Simulation summary

## CdCu₂SiSe₃Te [Cm]
GGA-PBEsol results
volume of the conventional unit cell (16 atoms): 372.1 Å³

## Ta2ZnAl [Amm2]
r2SCAN+SOC results
volume of the unit cell (Z = 2): 129.6 Å³
volume per atom: 16.20 Å³

## Cs2Sn2Br4ClI [Amm2]
GGA-PBEsol results
unit cell volume (20 atoms): 764.2 Å³

## Pb4SSe2Te [Pmmm]
GGA-PBE results
unit cell volume: 244.2 Å³
number of atoms in the cell: 8

## Au₄Nb [I4/m]
GGA-PBEsol results
conventional cell volume (Z = 2): 169.5 Å³
volume per atom: 16.95 Å³

## Ni₂Pt₇ [P3̄1m]
SevenNet-0 (machine-learned potential) results
volume of the unit cell: 133.0 Å³
number of atoms in the cell: 9

## WMo [Cmmm]
GGA-PBE results
unit cell volume: 63.97 Å³
number of formula units Z: 2
volume per atom: 15.99 Å³

## InBiSe₂Te [R3m]
PBE+D3(BJ) results
conventional cell volume (hexagonal axes, 15 atoms): 427.6 Å³

## Hg₄SSe₃ [P3m1]
AM05 results
unit-cell volume: 230.2 Å³
number of formula units Z: 1

## AgZrSc₂ [Fm3̄m]
r2SCAN meta-GGA results
unit-cell volume: 345.8 Å³
number of atoms in the cell: 16
volume per atom: 21.61 Å³

## K₂SiN₂ [I4/mmm]
r2SCAN meta-GGA results
conventional cell volume (Z = 2): 216.5 Å³

## Sr2MgWO6 [I4/m]
GGA-PBE results
conventional cell volume: 256.7 Å³
number of atoms in the cell: 20

## Cr₂FeS₄ [C2/m]
PET-OMat-S (machine-learned potential) results
cell volume V (Z = 2): 201.3 Å³

## Ti₂PbSrO₆ [P4mm]
r2SCAN meta-GGA results
cell volume (10 atoms): 122.4 Å³
volume per atom: 12.24 Å³

## VTl₃Cs₃I₈ [R3̄m]
r2SCAN+U+rVV10 results
cell volume (hexagonal axes, 45 atoms): 2228 Å³
volume per atom: 49.52 Å³

## sinoite (Si₂N₂O)
GAM results
volume of the unit cell: 238.0 Å³
number of atoms in the cell: 20
volume per atom: 11.90 Å³

## wurtzite LaN
r2SCAN+rVV10 results
volume of the unit cell (Z = 2): 86.60 Å³
volume per atom: 21.65 Å³

## CaIn2PbIBr5 [P1]
HSE06 hybrid DFT results
unit cell volume: 389.5 Å³
number of formula units Z: 1

## L12 NbZn3 [Pm-3m]
PET-OMat-S (machine-learned potential) results
volume of the unit cell (4 atoms): 61.26 Å³
volume per atom: 15.32 Å³

## Lu₂B₃ [Cmcm]
r2SCAN meta-GGA results
unit cell volume (Z = 4): 257.4 Å³

## RuZn₃ [P6₃/mmc]
SOGGA results
conventional cell volume (Z = 2): 105.2 Å³

## Hf₄N₅ [I4/m]
r2SCAN meta-GGA results
volume of the conventional unit cell (18 atoms): 225.5 Å³

## RuWMo₂CN [C2]
GGA-PBEsol results
volume of the conventional unit cell (Z = 2): 141.5 Å³

## Bi₄PO₄Br [C2/m]
MACE-MPA-0 (machine-learned potential) results
unit cell volume (Z = 2): 409.4 Å³